With r2SCAN meta-GGA, we obtain for La3N2S (space group P-3m1) a magnitude of the S quadrupole coupling constant of 1.23 MHz and a highest nuclear quadrupole resonance frequency of sulfur of 0.614 MHz.
Calculations on Hf4MoGe3 (space group I4/mcm, No. 140) with r2SCAN meta-GGA yield a magnitude of the Mo quadrupole coupling constant of 4.13 MHz and a highest nuclear quadrupole resonance frequency of molybdenum of 1.24 MHz.
With r2SCAN meta-GGA, we obtain for SrNiGa (space group C2/m, No. 12) a magnitude of the Ni quadrupole coupling constant of 3.32 MHz, a highest nuclear quadrupole resonance frequency of nickel of 1.68 MHz, an electric field gradient Vzz at Ga of 4.24 ×10²¹ V/m², an EFG asymmetry parameter η at the Ga site of 0.24, a magnitude of the Ga quadrupole coupling constant of 17.6 MHz and a highest nuclear quadrupole resonance frequency of gallium of 8.86 MHz.
Calculations on K2ThF7 (space group C2/c, No. 15) with r2SCAN meta-GGA yield a magnitude of the Th quadrupole coupling constant of 2849 MHz and a highest nuclear quadrupole resonance frequency of thorium of 766 MHz.
With r²SCAN+rVV10, we obtain for La6InBi2Te3 (space group C2/m, No. 12) a magnitude of the Bi quadrupole coupling constant of 45.6 MHz and a highest nuclear quadrupole resonance frequency of bismuth of 7.59 MHz.
Calculations on BaMg2As2 (space group I4/mmm, No. 139) with r²SCAN+rVV10 yield a magnitude of the Mg quadrupole coupling constant of 1.90 MHz, a highest nuclear quadrupole resonance frequency of magnesium of 0.569 MHz, an electric field gradient Vzz at As of 0.91 ×10²¹ V/m², an EFG asymmetry parameter η at the As site of 0.00, a magnitude of the As quadrupole coupling constant of 6.83 MHz and a highest nuclear quadrupole resonance frequency of arsenic of 3.42 MHz.
With r2SCAN meta-GGA, we obtain for Mn2FeZnN (space group P4/mmm, No. 123) a magnitude of the N quadrupole coupling constant of 0.540 MHz and a highest nuclear quadrupole resonance frequency of nitrogen of 0.475 MHz.
With r²SCAN+rVV10, we obtain for C15H12CuIN2O (space group P-1, No. 2) a magnitude of the O quadrupole coupling constant of 8.04 MHz, a highest nuclear quadrupole resonance frequency of oxygen of 2.38 MHz, an electric field gradient Vzz at I of 37.9 ×10²¹ V/m², an EFG asymmetry parameter η at the I site of 0.37, a magnitude of the I quadrupole coupling constant of 630 MHz and a highest nuclear quadrupole resonance frequency of iodine of 184 MHz.
Calculations on Tl5Nb2S4Br9 (space group Immm, No. 71) with r²SCAN+rVV10 yield a magnitude of the S quadrupole coupling constant of 30.6 MHz and a highest nuclear quadrupole resonance frequency of sulfur of 15.4 MHz.
With r²SCAN+U, we obtain for CaMoF5 (space group C2/c, No. 15) a magnitude of the Mo quadrupole coupling constant of 4.60 MHz and a highest nuclear quadrupole resonance frequency of molybdenum of 1.23 MHz.
With r²SCAN+rVV10, we obtain for BaAu6Bi2 (space group Immm, No. 71) a magnitude of the Bi quadrupole coupling constant of 429 MHz and a highest nuclear quadrupole resonance frequency of bismuth of 70.0 MHz.
Calculations on SrVO3 (space group Cmcm) with r²SCAN+U yield a magnitude of the V quadrupole coupling constant of 11.1 MHz and a highest nuclear quadrupole resonance frequency of vanadium of 2.37 MHz.
Calculations on Co2Ni3Cu (space group P-3m1, No. 164) with r2SCAN meta-GGA yield a magnitude of the Cu quadrupole coupling constant of 8.40 MHz and a highest nuclear quadrupole resonance frequency of copper of 4.20 MHz.
Calculations on Cu2As2Se5 (space group C2/m, No. 12) with r²SCAN+rVV10 yield a magnitude of the As quadrupole coupling constant of 104 MHz and a highest nuclear quadrupole resonance frequency of arsenic of 52.2 MHz.
Calculations on CaMgSn (space group P-62m) with r2SCAN meta-GGA yield a magnitude of the Mg quadrupole coupling constant of 2.83 MHz and a highest nuclear quadrupole resonance frequency of magnesium of 0.782 MHz.
Calculations on LaMgPH2 (space group P4mm, No. 99) with r2SCAN meta-GGA yield a magnitude of the H quadrupole coupling constant of 0.022 MHz and a highest nuclear quadrupole resonance frequency of hydrogen of 0.019 MHz.
Calculations on Zr2Pd2Ga3 (space group C2/m) with r2SCAN meta-GGA yield a magnitude of the Pd quadrupole coupling constant of 89.2 MHz and a highest nuclear quadrupole resonance frequency of palladium of 26.1 MHz.
With r²SCAN+rVV10, we obtain for TaPdTe5 (space group Cmcm, No. 63) a magnitude of the Ta quadrupole coupling constant of 602 MHz and a highest nuclear quadrupole resonance frequency of tantalum of 126 MHz.
Calculations on CsCaMnCl5 (space group C2/c, No. 15) with r²SCAN+U+rVV10 yield a magnitude of the Ca quadrupole coupling constant of 3.03 MHz, a highest nuclear quadrupole resonance frequency of calcium of 0.640 MHz, an electric field gradient Vzz at Mn of -1.69 ×10²¹ V/m², an EFG asymmetry parameter η at the Mn site of 0.76, a magnitude of the Mn quadrupole coupling constant of 13.5 MHz and a highest nuclear quadrupole resonance frequency of manganese of 3.72 MHz.
Calculations on NaGaH3 (space group P21/c, No. 14) with r2SCAN meta-GGA yield a magnitude of the Ga quadrupole coupling constant of 18.4 MHz and a highest nuclear quadrupole resonance frequency of gallium of 10.3 MHz.
Calculations on VNiSb (space group P4/nmm, No. 129) with r2SCAN meta-GGA yield a magnitude of the Ni quadrupole coupling constant of 2.44 MHz, a highest nuclear quadrupole resonance frequency of nickel of 1.22 MHz, an electric field gradient Vzz at Sb of -9.69 ×10²¹ V/m², an EFG asymmetry parameter η at the Sb site of 0.00, a magnitude of the Sb quadrupole coupling constant of 127 MHz and a highest nuclear quadrupole resonance frequency of antimony of 38.2 MHz.
Calculations on KLuTa6Cl18 (space group R3, No. 146) with r2SCAN meta-GGA yield a magnitude of the Lu quadrupole coupling constant of 114 MHz and a highest nuclear quadrupole resonance frequency of lutetium of 24.4 MHz.
Calculations on Mn2Au6In (space group C2/m, No. 12) with r2SCAN meta-GGA yield a magnitude of the In quadrupole coupling constant of 87.9 MHz and a highest nuclear quadrupole resonance frequency of indium of 14.3 MHz.
Calculations on SrZn2AlGe (space group Imm2, No. 44) with r2SCAN meta-GGA yield a magnitude of the Al quadrupole coupling constant of 6.55 MHz, a highest nuclear quadrupole resonance frequency of aluminum of 1.88 MHz, an electric field gradient Vzz at Ge of -0.86 ×10²¹ V/m², an EFG asymmetry parameter η at the Ge site of 0.11, a magnitude of the Ge quadrupole coupling constant of 4.09 MHz and a highest nuclear quadrupole resonance frequency of germanium of 0.681 MHz.
Calculations on ordered TiPdAuIn0.5Al0.5 (space group P-4m2, No. 115) with r2SCAN meta-GGA yield a magnitude of the In quadrupole coupling constant of 65.0 MHz, a highest nuclear quadrupole resonance frequency of indium of 10.8 MHz, an electric field gradient Vzz at Al of 0.85 ×10²¹ V/m², an EFG asymmetry parameter η at the Al site of 0.00, a magnitude of the Al quadrupole coupling constant of 3.03 MHz and a highest nuclear quadrupole resonance frequency of aluminum of 0.909 MHz.
With r2SCAN meta-GGA, we obtain for CoNiZn2 (space group Cmmm, No. 65) a magnitude of the Ni quadrupole coupling constant of 12.5 MHz, a highest nuclear quadrupole resonance frequency of nickel of 6.24 MHz, an electric field gradient Vzz at Zn of -3.20 ×10²¹ V/m², an EFG asymmetry parameter η at the Zn site of 0.23, a magnitude of the Zn quadrupole coupling constant of 9.44 MHz and a highest nuclear quadrupole resonance frequency of zinc of 2.80 MHz.
With r2SCAN meta-GGA, we obtain for Hf4ZrPd (space group P4/mmm, No. 123) a magnitude of the Pd quadrupole coupling constant of 83.8 MHz and a highest nuclear quadrupole resonance frequency of palladium of 25.2 MHz.
Calculations on MnTiSb2O8 (space group Cmmm, No. 65) with r²SCAN+U yield a magnitude of the Ti quadrupole coupling constant of 38.5 MHz, a highest nuclear quadrupole resonance frequency of titanium of 8.25 MHz, an electric field gradient Vzz at Sb of 10.8 ×10²¹ V/m², an EFG asymmetry parameter η at the Sb site of 0.66, a magnitude of the Sb quadrupole coupling constant of 141 MHz and a highest nuclear quadrupole resonance frequency of antimony of 39.5 MHz.
Calculations on Ba2SbO2SI (space group P21/m) with r²SCAN+rVV10 yield a magnitude of the O quadrupole coupling constant of 5.09 MHz, a highest nuclear quadrupole resonance frequency of oxygen of 1.52 MHz, an electric field gradient Vzz at S of 10.5 ×10²¹ V/m², an EFG asymmetry parameter η at the S site of 0.35, a magnitude of the S quadrupole coupling constant of 17.6 MHz and a highest nuclear quadrupole resonance frequency of sulfur of 8.98 MHz.
Calculations on Rb2ZnSnSe4 (space group I-42m, No. 121) with r²SCAN+rVV10 yield a magnitude of the Zn quadrupole coupling constant of 4.98 MHz, a highest nuclear quadrupole resonance frequency of zinc of 1.49 MHz, an electric field gradient Vzz at Sn of -4.13 ×10²¹ V/m², an EFG asymmetry parameter η at the Sn site of 0.00, an electric field gradient Vzz at Se of 29.4 ×10²¹ V/m² and an EFG asymmetry parameter η at the Se site of 0.61.
With r²SCAN+rVV10, we obtain for Cs2Cu2AuI6 (space group C2/m, No. 12) a magnitude of the Cu quadrupole coupling constant of 37.5 MHz and a highest nuclear quadrupole resonance frequency of copper of 19.0 MHz.
Calculations on MgTa2O6 (space group Pbcn, No. 60) with r2SCAN meta-GGA yield a magnitude of the Ta quadrupole coupling constant of 1193 MHz and a highest nuclear quadrupole resonance frequency of tantalum of 249 MHz.